Compound  Symmetry  System  Method  Remark  Result  expt.
Ag$_2$ZnSiTe$_4$  I$\bar{4}$  T = 300 K  r²SCAN+rVV10  -  frequency at 50% cumulative lattice thermal conductivity 21 cm^-1; frequency at 90% cumulative lattice thermal conductivity 80 cm^-1  -
BaAuAlSn$_2$  I4mm  -  r2SCAN meta-GGA  -  first-neighbor distance r(Au–Al) 2.50 Å; first-neighbor distance r(Au–Sn) 2.87 Å; first-neighbor distance r(Ba–Al) 3.64 Å  -
SrMgPt$_2$Sn(100) surface  I$\bar{4}$m2  slab thickness = 6.5 Å  GGA-PBEsol  -  workfunction 3.65 eV  -
Pt$_2$CuIn  I4/mmm  -  GGA-PBEsol  -  electron-phonon resistivity at 300 K 3.6 μΩ·cm  -
NbPS(011) surface  Immm  S termination above P  r2SCAN meta-GGA  -  E$_{surf}$ 0.44 J/m^2  -
PdPt$_5$  C2/m  -  MACE-MPA-0 (machine-learned potential)  -  volume 15.6 A^3/atom  -
C20H12FeN8Pt  P-1  holes  r²SCAN + SOC  -  thermoelectric power at 300 K and a carrier density of 1e+18 cm⁻³ 633 μV K⁻¹; thermoelectric power at 300 K and a carrier density of 1e+19 cm⁻³ 436 μV K⁻¹; thermoelectric power at 300 K and a carrier density of 1e+20 cm⁻³ 244 μV K⁻¹; thermoelectric power at 300 K and a carrier density of 1e+21 cm⁻³ 95 μV K⁻¹  -
PdPtAuIn  F$\bar{4}$3m  -  HSE06 hybrid DFT  -  computed VBM–CBM gap 0.00 eV  -
AlSiP  P3m1  electrons in the conduction band  r²SCAN + SOC  -  thermoelectric power at 600 K and a carrier density of 1e+18 cm⁻³ -592 μV K⁻¹; thermoelectric power at 600 K and a carrier density of 1e+19 cm⁻³ -394 μV K⁻¹; thermoelectric power at 600 K and a carrier density of 1e+20 cm⁻³ -207 μV K⁻¹; thermoelectric power at 600 K and a carrier density of 1e+21 cm⁻³ -80 μV K⁻¹  -
Ra$_2$GaHP$_4$O$_{14}$  P$\bar{1}$  -  r2SCAN meta-GGA  -  V$_{zz}$(Ra) 11.2 ×10²¹ V/m²; (V$_{xx}$ − V$_{yy}$)/V$_{zz}$ at the Ra site 0.50; V$_{zz}$(Ga) 1.15 ×10²¹ V/m²; (V$_{xx}$ − V$_{yy}$)/V$_{zz}$ at the Ga site 0.56; magnitude of C$_Q$(Ga) 4.74 MHz; highest NQR transition frequency for Ga 2.49 MHz  -
Bi4GeTe7  P-3m1  -  r²SCAN+D3  -  computed VBM–CBM gap 0.82 eV  band gap 0.21 eV (electrical resistivity)
scheelite-type RbTcO$_4$  -  -  HSE06 hybrid DFT  -  computed VBM–CBM gap 4.93 eV  -
polydymite (Ni$_3$S$_4$)  -  (111) face, a half layer of Ni termination above S  r2SCAN meta-GGA  -  E$_{surf}$ 0.99 J/m^2  -
ordered Sn$_{0.5}$Ge$_{0.5}$(11$\bar{1}$) surface  P2$_1$/m  -  r2SCAN meta-GGA  -  E$_{surf}$ 0.77 J/m^2  -
Ti$_6$Ge  P$\bar{6}$m2  -  PET-OMat, harmonic, on a structure that the potential relaxed and DFT didn't  -  lowest Γ-point optical phonon frequency from a machine-learned potential (negative if imaginary) 18 cm^-1; highest Γ-point phonon frequency without LO-TO splitting (machine-learning potential) 305 cm^-1; lowest vibrational wavenumber among modes that double the unit cell (machine-learned force field, negative when imaginary) 9 cm^-1; imaginary soft-mode frequency from an ML potential (most negative value, 0 if none) 0 cm^-1; upper limit of the phonon spectrum predicted by an ML potential 305 cm^-1; mean phonon frequency ⟨ω⟩ (MLIP) 185 cm^-1  -
C34H22F4  P-1  -  r²SCAN+rVV10  -  electron effective mass at 17° from the c axis 0.93 m₀; electron effective mass at 25° from [1$\bar{1}$0] 1.4 m₀; electron effective mass at 4° from [110] 7.0 m₀  -
YScCu$_{10}$  Pmmm  -  r2SCAN meta-GGA  -  Fermi-level DOS projected onto Y 4d orbitals (per eV per Y atom) 0.82; Fermi-level DOS projected onto Sc 3d orbitals (per eV per Sc atom) 1.05; Fermi-level DOS projected onto Cu 3d orbitals (per eV per Cu atom) 0.14  -
NaCrTiS$_4$  Cm  under 2.5 GPa  r2SCAN meta-GGA  -  volume 19.3 A^3/atom  -
Rb$_2$Cu$_2$TiS$_4$  P4$_2$/mcm  Mg dopant on a Cu site (MgCu)  r²SCAN with HSE06 band edges  further charges may be stable  number of unpaired spins in charge state +1 0.00; number of unpaired spins in charge state 0 1  -
CsAlBiH  P3m1  -  HSE06 hybrid DFT  -  computed minimum direct band gap 1.151 eV  -
Hf$_2$Pt$_2$InBi  I$\bar{4}$2d  T = 600 K  r2SCAN meta-GGA  -  cubic anharmonic force as a percentage of the harmonic force at classical thermal displacements 20; percentage share of four-phonon interactions in the scattering of heat-conducting phonons 7; tunnelling contribution as a percentage of thermal conductivity 5  -
Ta$_4$Mo$_2$Ga$_3$C$_3$  C2/c  -  r2SCAN meta-GGA  -  4p orbital population per Ga atom (occupied states) 2.2; occupied Ga 4p band centre relative to E$_F$ -3.57 eV; 2p orbital population per C atom (occupied states) 3.2; occupied C 2p band centre relative to E$_F$ -5.49 eV  -
ordered CdSe$_{0.5}$Te$_{0.5}$  I$\bar{4}$2d  under 2 GPa  GGA-PBEsol  -  lowest zone-center optical phonon frequency (negative if imaginary) 30.57 cm^-1  -
BaLaMnO4  I4mm  -  HSE06 hybrid DFT  -  highest Mn on-site moment magnitude within atom-centered spheres 3.35 μ_B  -
Th$_3$Te  Cmcm  -  r²SCAN, for its lowest face  -  specific surface energy 0.73 J/m^2; work function 2.78 eV  -
Zr$_2$PdAl$_6$  P$\bar{3}$m1  -  r2SCAN meta-GGA  -  CIELAB lightness 79; redness (a*) 2; CIELAB b* 2; C* value in CIELAB color space 2  -
Eu$_4$OCl$_6$  P6$_3$mc  -  r²SCAN+rVV10  -  second-order elastic constant C$_{11}$ 71.4 GPa; second-order elastic constant C$_{12}$ 36.7 GPa; second-order elastic constant C$_{13}$ 29.7 GPa; second-order elastic constant C$_{33}$ 60.5 GPa; second-order elastic constant C$_{44}$ 14.9 GPa  -
HfZrO4  Pc  Al on Zr's site next to F on O's site, an ordered alloy  r2SCAN meta-GGA  -  lowest obtained energy ΔE$_{min}$ at 3.53 Å defect spacing and charge 0, measured from the closest-pair configuration 0.30 eV; lowest obtained energy ΔE$_{min}$ at 3.69 Å defect spacing and charge 0, measured from the closest-pair configuration 0.41 eV; lowest obtained energy ΔE$_{min}$ at 4.5 Å defect spacing and charge 0, measured from the closest-pair configuration 0.38 eV; lowest obtained energy ΔE$_{min}$ at 4.75 Å defect spacing and charge 0, measured from the closest-pair configuration 0.42 eV; lowest obtained energy ΔE$_{min}$ at 4.79 Å defect spacing and charge 0, measured from the closest-pair configuration 0.45 eV; lowest obtained energy ΔE$_{min}$ at 4.82 Å defect spacing and charge 0, measured from the closest-pair configuration 0.48 eV  -
Ta$_5$Si  Cmmm  -  r2SCAN meta-GGA  -  superconducting energy gap 0.074 meV; superconducting London penetration depth 63 nm; superconducting coherence length 840 nm; phonon-enhanced Sommerfeld coefficient 10 mJ/(K² mol of formula units); electronic density of states N(E$_F$) for both spin directions 0.51 per eV per atom; ħω_p 3.8 eV  -
LaYO$_3$  C2  -  r2SCAN meta-GGA  -  barrier height for polarisation switching, upper bound 151 meV per atom; potential-well depth of the polar phase (upper limit) 134 meV per atom; upper limit of the intrinsic coercive field 3078 MV/cm; E$_{nonpolar}$ − E$_{polar}$ 134 meV per atom  -
ordered CdSnAs$_{0.5}$P$_{1.5}$  C2  -  r²SCAN+rVV10 shifted to the HSE06 gap  -  computed absorption threshold measured from the band-gap energy 0.13 eV; direct optical absorption onset E$_{onset}$ at 10 μm⁻¹ 2.17 eV; α$_{dir}$(589 nm) 8.8 per μm; limiting efficiency of a 0.5-micrometre-thick solar cell based on the direct absorption spectrum 27.6 %  -
Au$_3$ZrTe$_4$  P$\bar{4}$3m  -  r²SCAN+rVV10  -  modulus of rigidity (G) 16.4 GPa; elastic modulus (E) 42.1 GPa; lateral contraction ratio ν 0.29; crystal density 8.44 g/cm^3; B 32.7 GPa; elastic anisotropy index Aᵁ 0.00  -